Computed values

Calculations on a thin film exposing the (100) face of BaAu3Ge (slab thickness of about 12 Å, indexed in the ordered cell, Au atoms nearest the surface replaced with Cu) with HSE06 yield an electron work function of 3.26 eV. Calculations on a neutral O vacancy in BaCdOSe (P63mc) (32-atom cell) with RS-DDH yield a theoretical max. energy gap near EF of 1.925 eV and a theoretical occupied-unoccupied gap of 1.925 eV. With r²SCAN, we obtain for Fe4Pt5Al (P4/mmm, no. 123) a partial DOS of Fe 3d states at EF per eV and Fe atom of 0.75, a partial DOS of Pt 5d states at EF per eV and Pt atom of 0.19 and a partial DOS of Al 3p states at EF per eV and Al atom of 0.16. Calculations on Ba4BiPO (I4mm) with r2SCAN+rVV10 and r2SCAN yield a strongest infrared line wavenumber of 242 1/cm, an infrared intensity IIR of the strongest IR-active phonon of 1106 km/mol, a total IR intensity of 3926 km/mol and a maximum polar-mode LO frequency ωLO of 317 1/cm. Calculations on Ba3CaLa2Cu6O14 (Cmm2) with r²SCAN yield a total magnetic moment per atom of 0.00 Bohr magnetons per atom. With r²SCAN, we obtain for Gd3Cu4Ge4 (Immm, no. 71) (remark: metallic, and in good metals electrons carry most of the heat) a B/G ratio of 1.49, a speed of longitudinal sound waves of 4.77 km/s, a speed of sound (transverse waves) of 2.84 km/s, a mean acoustic wave velocity of 3.15 km/s, a θ_Debye of 358 K and a lower limit of lattice thermal conductivity of 0.85 W/mK. Calculations on SrAlSi (I4_1md, no. 109) (at the lattice parameters of SrGaSi) with LDA yield an electronic density of states near the Fermi level (within about 0.2 eV) of 0.432 states/eV per atom. With r2SCAN with HSE06 band edges, we obtain for F-site S in barium magnesium tetrafluoride (Cmc2_1, no. 36) (4a site, fractional coordinates 0, 0.08, 0.55, growth limit where the defect forms most readily) (remark: further charges may be stable) a formation energy at the VBM for charge state +2 of -3.39 eV, a formation energy at the VBM for charge state 0 of 2.51 eV and a formation energy at the VBM for charge state -1 of 7.05 eV. With r²SCAN, we obtain for the (110) face of Zr5Fe4Co (P4/mmm, no. 123) (6.6 Å thick) an E_surf of 1.91 J/m2. Calculations on CuScSeS (C2/m, no. 12) with r2SCAN+SOC (remark: The undoped crystal's own electrons and holes change the coefficient by 10 μV/K or more up to 10¹⁸ per cm³ at 900 K, and the second set's often at heavier doping and lower temperature too. Those values hang on the gap, and on giving electrons and holes the same relaxation time. r2SCAN usually makes a gap too narrow. HSE06 gives these bands a gap of 1.63 eV) yield an intrinsic S at 600 K of 220 μV/K and an intrinsic S at 900 K of 120 μV/K. With HSE06+SOC, we obtain for free carriers (electrons) in triclinic La2W2O9 a maximum power factor divided by relaxation time at room temperature of 5.6 ×10¹⁰ W/(m K² s), a maximum power factor divided by relaxation time at 600 K of 5.4 ×10¹⁰ W/(m K² s) and a maximum power factor divided by relaxation time at 900 K of 4.5 ×10¹⁰ W/(m K² s). Calculations on TlBeBr3 (C2/m, no. 12) with r2SCAN+rVV10 yield a mean atoms-in-molecules (AIM) charge on Tl of 0.73 e, a mean atoms-in-molecules (AIM) charge on Be of 1.69 e and a mean atoms-in-molecules (AIM) charge on Br of -0.80 e. Calculations on the (102) face of BiSbSe3 (Pnma, no. 62) (top layer Se, then Bi) with r2SCAN+rVV10 yield an E_surf of 0.26 J/m2. With r2SCAN+rVV10, we obtain for TiSn(PO4)2 (P2_1/m, no. 11) a bulk modulus of 56 GPa. Calculations on Zr2Co3Ge4 (Cmce, no. 64) with r²SCAN yield a total magnetic moment per atom of 0.00 Bohr magnetons per atom. Calculations on SbSeS5 (P1, no. 1) with HSE06 yield a theoretical band gap Eg of 2.38 eV. With r2SCAN+rVV10, we obtain for Cu2C4N2H4SI2 (P-1, no. 2) a 24 component of the elastic stiffness tensor in Voigt notation of -3.4 GPa, a 25 component of the elastic stiffness tensor in Voigt notation of -0.1 GPa, a 26 component of the elastic stiffness tensor in Voigt notation of -4.0 GPa, a 34 component of the elastic stiffness tensor in Voigt notation of -0.6 GPa, a 35 component of the elastic stiffness tensor in Voigt notation of 1.2 GPa and a 36 component of the elastic stiffness tensor in Voigt notation of -1.0 GPa. Calculations on Ba on Rb's site in RbHfF5 (Cmce) with r2SCAN with HSE06 band edges (remark: further charges may be stable) yield a (+1/0) thermodynamic transition level above the valence band edge of 7.39 eV and a (+1/0) thermodynamic transition level below the conduction band edge of 1.73 eV. Calculations on Ra2HfO4 (P2_1/c, no. 14) with HSE06 yield a total magnetic moment per atom of 0.00 Bohr magnetons per atom. With r2SCAN+U, we obtain for Ba2Ni7F18 (P-1, no. 2) a Ba RMS displacement per axis at 0 K of 0.038 Å, a Ni RMS displacement per axis at 0 K of 0.040 Å and a F RMS displacement per axis at 0 K of 0.060 Å. Calculations on Na2MnF6 (P-31m, no. 162) (ferromagnetic (10-10) sheets with alternating magnetization) with GW (G0W0@r2SCAN) yield a theoretical band gap Eg of 7.16 eV. Calculations on rock salt indium monophosphide (spin-orbit: if heavy) with r2SCAN with the coupling to phonons yield a linear specific heat coefficient γel (r2SCAN, incl. any SOC correction) of 5.54 mJ/(mol K²). Calculations on orthorhombic NiB (111)/monoclinic YTaO4 (010) with r2SCAN+rVV10 with HSE06 band edges (remark: this method failed a lab check: a barrier's change between two metals on one substrate) yield an n-type Schottky barrier height of 0.57 eV and a p-type Schottky barrier height of 5.07 eV. Calculations on SnGeSe2 (Pmn21) (at 600 K) with r2SCAN+rVV10 yield an a-axis lattice thermal conductivity of a single 100 nm grain of 1.8 W/mK, a grain-interior phonon thermal conductivity parallel to b at 100 nm grain size of 0.34 W/mK and a κL ∥ c (within one 100 nm grain) of 0.79 W/mK. Calculations on NbNiCuIn (F-43m) with r²SCAN yield an absorption cross section per particle volume (C_abs/V) for a small sphere immersed in water, 400 to 700 nm of 11 μm²/μm³ and an absorption cross section per particle volume (C_abs/V) for a small sphere immersed in water, 700 to 1350 nm of 5.3 μm²/μm³. Calculations on BaCN2 (I4/mcm) with r2SCAN+U ΔSCF, scaled to measurement yield an est. first 4f-to-5d transition energy of Ce(III) in absorption of 2.70 eV. Calculations on TaVNiB2 (Imm2, no. 44) with r²SCAN yield a volumetric mass density of 10.20 g/cm3, an energy above the lowest-energy combination of other phases of 84 meV per atom, a cohesive energy Ec of 6.62 eV per atom and a density of states at the Fermi level of 0.49 per eV per atom. Calculations on Ca3Si2As4 (P2_1/c, no. 14) with HSE06 yield a theoretical lowest direct bandgap of 1.45 eV, a theoretical band gap with SOC of 1.42 eV, a volumetric mass density of 3.68 g/cm3 and an energy above the lowest-energy combination of other phases of -53 meV per atom. With r2SCAN+rVV10, we obtain for BN (0001) (layered boron nitride structure) with a Cu3Au (111) overlayer (remark: this method failed its lab check) an ideal work of separation of 0.47 J/m2, a work of adhesion (capped at twice the metal surface energy) of 0.47 J/m2 and a contact angle of 135 degrees. With the RPA on formation and cohesion (on r2SCAN's orbitals), we obtain for SrCa2MgSi2O8 (P-3, no. 147) a cohesive energy in the random-phase approximation of 5.77 eV per atom and a formation energy from exact exchange plus RPA correlation (EXX+RPA) of -3.30 eV per atom. With r2SCAN+rVV10 with HSE06 band edges, we obtain for Be on B's site in Bi3B5O12 (Pnma) (site 4c at 0.44 0.25 0.61, in the growth that favours it most) (remark: further charges may be stable) a formation energy ΔEf with the Fermi level at the center of the bandgap of -0.06 eV. With r²SCAN, we obtain for Y3Sb5O12 (I-43m, no. 217) a density of states effective mass for electrons of 10 m0, a Nc at room temperature of 8.2e+20 per cm³, an energy of the next conduction band above the lowest one of 0.00 eV, a mh* of 6.8 m0, a density of states effective mass of holes of 9.9 m0 and a NV (300 K) of 7.8e+20 per cm³.